Simulation summary

Ni$_{9}$Fe$_{2}$Mo in P4/mmm by r²SCAN → total spin moment per formula unit 10.98 μB
CuVSi$_{2}$ in P2$_{1}$/m by r²SCAN → total spin moment per formula unit 0.00 μB
cubic perovskite PdSrH$_{3}$ by PBEsol → total spin moment per formula unit 0.00 μB
Sr3NbFe2S9 in P-3m1 by HSE06 (remark: another spin order may be lower) → total spin moment per formula unit 8.94 μB
InY$_{3}$ in P6$_{3}$/mmc by r²SCAN → total spin moment per formula unit 1.82 μB
Ba$_{2}$Br$_{4}$·H$_{2}$O in Pmm2 by r²SCAN → total spin moment per formula unit 0.00 μB
SnHgCuAgS$_{4}$ in I$\bar{4}$ by r²SCAN → total spin moment per formula unit 0.00 μB
Mn$_{2}$BiSrO$_{6}$ in I4mm by r²SCAN+U → total spin moment per formula unit 7.0 μB
GaBe$_{4}$AsTe$_{4}$ in Imm2 by r²SCAN+rVV10 → total spin moment per formula unit 0.00 μB
GaAlNi$_{12}$Fe$_{2}$ in I4/mmm by PBEsol (remark: another spin order may be lower) → total spin moment per formula unit 10.58 μB
ilmenite-type ZnTiO3 in R-3 by r²SCAN+U → total spin moment per formula unit 0.00 μB
Al$_{2}$AuCuTe$_{4}$ in I$\bar{4}$2m by r²SCAN+rVV10 → total spin moment per formula unit 0.00 μB